Within DFT (PBE), BePt₂B₂ (I4/mmm) is found to have a volume of the conventional unit cell (Z = 2) of 109.0 Å³. Within hybrid DFT (HSE06), Cu2MgSnSe4 (I-42m) is found to have a volume of the conventional unit cell (Z = 2) of 388.5 Å³.